r2SCAN meta-GGA run on CuNi6Fe (space group P-6m2, hexagonal) finished: conventional cell volume (8 atoms) = 86.40 Å³
r²SCAN+D4 run on ZrTe2 (space group P-31c, trigonal) finished: cell volume V (78 atoms) = 2608 Å³
MACE-MPA-0 (machine-learned potential) run on ZnMoCs2F6 (space group Fm-3m, cubic) finished: conventional cell volume (40 atoms) = 984.0 Å³
MACE-MPA-0 (machine-learned potential) run on GaCu2Ag (space group P4/mmm, tetragonal) finished: cell volume V (4 atoms) = 57.08 Å³